DFT results

Calculations on Mg4Rh2PtAu (R-3m) (-0.5% isotropic strain within the (0001) plane) with DFT (PBEsol) yield a volume of 15.1 Å³/atom.

Calculations on CaScAl6 (P4/mmm) (+3% isotropic strain within the (001) plane) with PET-OMat-S (machine-learned potential) yield a volume of 19.4 Å³/atom.